Calculated properties

NaLaSn2O6 (Fm-3m) by MACE-MPA-0+D3(BJ) (machine-learned potential) => unit cell volume (Z = 4) 529.7 Å³
elemental iron (#225) by GGA-PBEsol (remark: doubtful) => unit cell volume 39.42 Å³, number of atoms in the cell 4
LaPtZnGa (#160) by PET-OMAD-S (machine-learned potential) => unit cell volume (hexagonal axes) 248.9 Å³, number of atoms in the cell 12
Hf₂Nb₇C₆ (#1) by GGA-PBEsol => unit cell volume (Z = 1) 195.5 Å³
Er3O4I (P4/mmm) by r²SCAN => unit cell volume (8 atoms) 138.6 Å³
BaCu₃Se₃ (#71) by r²SCAN => unit cell volume 631.1 Å³, number of atoms in the cell 28
NiSi2 (Fm-3m) by GFN1-xTB (tight binding) => unit cell volume 179.7 Å³, number of atoms in the cell 12, volume per atom 14.97 Å³
Ru6Ga5P (Immm) by HSE => unit cell volume (24 atoms) 315.0 Å³
TiPtS4 (P-3m1) by r²SCAN+rVV10 => unit cell volume 116.0 Å³, number of atoms in the cell 6, volume per atom 19.33 Å³
Ga₆PSb₃As₂ (#5) by PBE0-1/3 => unit cell volume (24 atoms) 601.0 Å³
Au₃TaSe₂S₂ (#35) by PET-OMat-S (machine-learned potential) => unit cell volume (16 atoms) 456.3 Å³
V₂SeS (#187) by MACE-MPA-0 (machine-learned potential) (remark: not the ground state; doubtful: it relaxed to a cell whose proportions differ from the given one's by over 8%) => unit cell volume 58.85 Å³, number of formula units Z 1
Sc3Ti3In2 (Amm2) by HSE (remark: doubtful) => unit cell volume (Z = 2) 336.1 Å³
copper(II) oxysulfate (#12) by r²SCAN0 => unit cell volume 377.9 Å³, number of atoms in the cell 32
ZnScGaSe₃Te (#1) by DFT-LDA => unit cell volume (7 atoms) 182.0 Å³
Sc2WO6 (P42/mnm) by r²SCAN => unit cell volume 211.0 Å³, number of atoms in the cell 18, volume per atom 11.72 Å³